Calculated properties

At the r2SCAN with HSE06 band edges level, a Mo substitutional on vanadium in brannerite-type zinc metavanadate (C2/m) (remark: further charges may be stable) shows an emission linewidth at 300 K for hole capture by the 0 charge state of 0.55 eV. According to r2SCAN with HSE06 band edges, V on Ga's site in Y3GaS6 (Cmc21) has an emission FWHM at 300 K for electron capture in charge state +1 of 0.41 eV. According to r2SCAN with HSE06 band edges, a native Li interstitial in Li4SeO5 (C2/c) (remark: further charges may be stable) has an emission linewidth at 300 K for hole capture by the 0 charge state of 0.91 eV. At the r2SCAN with HSE06 band edges level, a Ba vacancy defect in barium praseodymium scandium oxide BaPr2Sc2O7 (P4_2/mnm) (remark: further charges may be stable) shows an emission FWHM at 300 K for electron capture in charge state -1 of 0.65 eV. According to r2SCAN with HSE06 band edges, an O vacancy defect in Ba7Zr(BO3)6 (R-3) (Wyckoff position 18f (0.04, 0.87, 0.17)) has an emission FWHM at 300 K for electron capture in charge state +2 of 0.82 eV. At the r2SCAN+rVV10 with HSE06 band edges level, a Cr interstitial defect in zinc blende indium phosphide (remark: further charges may be stable) shows an emission FWHM at 300 K for electron capture in charge state +2 of 0.23 eV. At the HSE06 level, Zn on Sn's site in Zn2SnO4 (P4122) shows an emission FWHM at 300 K for electron capture in charge state -1 of 0.53 eV. At the r2SCAN+rVV10 with HSE06 band edges level, a P vacancy defect in Mg2P2Se6 (R-3) shows an emission linewidth at 300 K for hole capture by the 0 charge state of 0.40 eV.